C12H10Cu3I3N6 (P-1) by r2SCAN+rVV10 => volume per atom 13 A^3/atom
CuMg2GaS4 (I-42m) by HSE => theoretical electronic band gap 3.0 eV